{"compound": "monoclinic LaY₂ScSb₄", "space_group": "#10", "method": "r²SCAN+rVV10", "L*": 69, "color coordinate a*": 1, "CIELAB yellow-blue coordinate b*": -1, "CIE 1976 a,b chroma": 1}
{"compound": "Ti2Ir6B", "space_group": "P4/mmm", "method": "r2SCAN", "L*": 83, "color coordinate a*": -2, "CIELAB yellow-blue coordinate b*": -3, "CIE 1976 a,b chroma": 3}
{"compound": "rhombohedral La₆RhIr₂Au", "space_group": "#146", "method": "r2SCAN", "L*": 72, "color coordinate a*": 3, "CIELAB yellow-blue coordinate b*": -1, "CIE 1976 a,b chroma": 3}
{"compound": "monoclinic Pd₄In", "space_group": "#12", "method": "r2SCAN", "L*": 82, "color coordinate a*": 1, "CIELAB yellow-blue coordinate b*": 7, "CIE 1976 a,b chroma": 7}
{"compound": "orthorhombic KBaHg₄", "space_group": "#44", "method": "r2SCAN", "L*": 73, "color coordinate a*": 2, "CIELAB yellow-blue coordinate b*": 1, "CIE 1976 a,b chroma": 2}
{"compound": "hexagonal MoGa₅", "space_group": "#182", "method": "r2SCAN", "L*": 80, "color coordinate a*": 0.00, "CIELAB yellow-blue coordinate b*": -2, "CIE 1976 a,b chroma": 2}
{"compound": "trigonal SrCaNi₃", "space_group": "#156", "method": "r²SCAN+rVV10", "L*": 75, "color coordinate a*": 5, "CIELAB yellow-blue coordinate b*": 2, "CIE 1976 a,b chroma": 5}
{"compound": "tetragonal SrMgAuSn₂", "space_group": "#119", "method": "r2SCAN", "L*": 75, "color coordinate a*": -4, "CIELAB yellow-blue coordinate b*": 0.00, "CIE 1976 a,b chroma": 4}
{"compound": "orthorhombic CaZn₅Ga₂", "space_group": "#71", "method": "r2SCAN", "L*": 80, "color coordinate a*": 4, "CIELAB yellow-blue coordinate b*": -7, "CIE 1976 a,b chroma": 8}
{"compound": "NiTi2S4", "space_group": "Cm", "method": "r2SCAN", "L*": 69, "color coordinate a*": 4, "CIELAB yellow-blue coordinate b*": -3, "CIE 1976 a,b chroma": 5}
{"compound": "orthorhombic Mg₅AgGa₂", "space_group": "#55", "method": "r2SCAN", "L*": 92, "color coordinate a*": 0.00, "CIELAB yellow-blue coordinate b*": 1, "CIE 1976 a,b chroma": 1}
{"compound": "tetragonal Ba₂Zn₇In", "space_group": "#115", "method": "r2SCAN", "L*": 84, "color coordinate a*": -1, "CIELAB yellow-blue coordinate b*": 11, "CIE 1976 a,b chroma": 11}